{"formula": "GaAl2", "sg": "Immm", "xc": "DFT-PBE", "cell volume (6 atoms) [Å³]": 102.5}
{"formula": "trigonal PbHg5S4Se2", "sg": "P3m1", "xc": "BEEF-vdW", "cell volume V (Z = 1) [Å³]": 367.0, "volume per atom [Å³]": 30.58}
{"formula": "hexagonal LiBaAs", "sg": "P-6m2", "xc": "DFT-PBEsol", "cell volume [Å³]": 78.52, "number of atoms in the cell": 3}
{"formula": "monoclinic Si2CO6", "sg": "C2", "xc": "PET-OMat-S (machine-learned potential)", "unit cell volume (Z = 2) [Å³]": 192.3}
{"formula": "rhombohedral germanium antimonide", "sg": "R3m", "xc": "r2SCAN+rVV10", "unit cell volume (hexagonal axes) [Å³]": 351.0, "number of atoms in the cell": 12}
{"formula": "monoclinic Zr2CoGe", "sg": "P2_1/m", "xc": "SevenNet-0 (machine-learned potential)", "cell volume [Å³]": 144.6, "number of formula units Z": 2}
{"formula": "tetragonal europium(II) tungstate", "sg": "I4_1/a", "xc": "r2SCAN+D4", "cell volume V [Å³]": 335.5, "number of formula units Z": 4, "volume per atom [Å³]": 13.98}
{"formula": "inverse spinel magnesium gallium oxide", "sg": "Imma", "xc": "DFT-PBEsol", "volume of the conventional unit cell (Z = 4) [Å³]": 283.9, "volume per atom [Å³]": 10.14}
{"formula": "tetragonal ditantalum silicide", "sg": "I4/mcm", "xc": "DFT-PBEsol", "conventional cell volume (12 atoms) [Å³]": 190.0}
{"formula": "tetragonal Nb4NiGa", "sg": "P4/mcc", "xc": "DFT (r2SCAN)", "conventional cell volume [Å³]": 196.2, "number of atoms in the cell": 12}
{"formula": "orthorhombic Mn2Co3Al", "sg": "Cmmm", "xc": "DFT (r2SCAN)", "unit-cell volume (Z = 2) [Å³]": 136.7, "volume per atom [Å³]": 11.39}
{"formula": "orthorhombic Ca2RuPdZn", "sg": "Imm2", "xc": "MACE-MPA-0 (machine-learned potential)", "volume of the unit cell [Å³]": 213.2, "number of atoms in the cell": 10}